First-principles data

Task: estimate the PBEsol+DMFT result for hexagonal Ag2S6SeV3 (space group P-62m, #189).
Answer: largest persistent d-electron local moment in the paramagnet 0.349 μB, largest instantaneous d-shell moment m_inst 1.830 μB and effective mass enhancement 1.369